DFT results

We ran r²SCAN on K2Tl2IrO6 (C2/m, #12) and found that its d(log moment)/d(log volume) is 0.26 and its K is 60.0 GPa. When the (10-17) facet of Mg2RhCu3 (R-3m, #166) is calculated with r²SCAN, the E_vac − EF is 3.90 eV.